Computed values

Crystal	Space group	Functional	Result
Mg2SbN	P63/mmc, #194	r²SCAN+rVV10	cell volume V 132.2 Å³; number of formula units Z 2
Y2ScInN4	R3m, #160	PBE	cell volume V (hexagonal axes) 323.7 Å³; number of atoms in the cell 24
Bi2S2Se	R3m	MACE-MPA-0+D3(BJ) (machine-learned potential)	cell volume V (hexagonal axes, Z = 3) 394.0 Å³
MnTcO3	R3c, #161	r2SCAN	cell volume V (hexagonal axes, Z = 6) 328.8 Å³
ScCdInO4	R3m, #160	LDA	cell volume V (hexagonal axes) 279.7 Å³; number of formula units Z 3
Cd3Sc3As3SeS2	Cm, #8	PBEsol	cell volume V (24 atoms) 639.5 Å³; volume per atom 26.64 Å³
PbCdSTe	R3m, #160	PET-OMAD-S (machine-learned potential)	cell volume V (hexagonal axes, Z = 3) 383.4 Å³; volume per atom 31.95 Å³
Cd2SeTe	Cm, #8	PBEsol	cell volume V (16 atoms) 498.3 Å³
Zr3Nb2O10	C2/m	MACE-MPA-0 (machine-learned potential)	cell volume V 332.3 Å³; number of formula units Z 2
MnTiN2	I41/amd, #141	r2SCAN	cell volume V 152.8 Å³; number of atoms in the cell 16
Rb5K2Ag8V5O20	C2, #5	r²SCAN+rVV10	cell volume V 1285 Å³; number of formula units Z 2
Al2NP	P3m1, #156	PET-OMAD-S (machine-learned potential)	cell volume V (Z = 1) 59.85 Å³; volume per atom 14.96 Å³
RuAg2O5	I4mm, #107	r²SCAN+D3(BJ)	cell volume V 233.7 Å³; number of formula units Z 2
SrRu2Ge2	I4/mmm, #139	LDA	cell volume V (10 atoms) 183.4 Å³; volume per atom 18.34 Å³
Ba2NiH5	P4/nmm, #129	r2SCAN	cell volume V (Z = 2) 245.8 Å³
Ba3Tl2O6	I4/mmm, #139	r2SCAN	cell volume V 406.4 Å³; number of atoms in the cell 22; volume per atom 18.47 Å³
copper(II) selenide (CuSe)	P63mc, #186	PBE	cell volume V 83.84 Å³; number of formula units Z 2
K2OsSbO6	Imma, #74	r2SCAN	cell volume V 569.6 Å³; number of atoms in the cell 40
Rb3VSe4	I-43m, #217	r²SCAN+SOC	cell volume V 561.1 Å³; number of atoms in the cell 16
PtCu3Ga8	P4/mmm	LDA	cell volume V 179.3 Å³; number of formula units Z 1
Mg4LaGa3	P4/mmm, #123	mBEEF	cell volume V 177.8 Å³; number of formula units Z 1
Ru4B	Cm, #8	r2SCAN	cell volume V 1944 Å³; number of atoms in the cell 160; volume per atom 12.15 Å³
reidite (zirconium silicate)	I41/a, #88	r2SCAN	cell volume V (Z = 4) 236.7 Å³
Ni5Bi3In4	P3m1	r2SCAN	cell volume V 245.6 Å³; number of formula units Z 1